DFT results

r2SCAN+rVV10 predicts that InMo3S3 in No. 176 has a total spin moment of 0.00 μB/formula unit.
DFT (r2SCAN) gives MoMn2B4 in No. 71 a total spin moment of 4.25 μB/formula unit.
MS2 gives Ca2CrO2Cl2 in No. 139 (remark: not the ground state) a total spin moment of 4.00 μB/formula unit.
DFT (r2SCAN) gives TiVO3 in No. 148 a total spin moment of 0.00 μB/formula unit.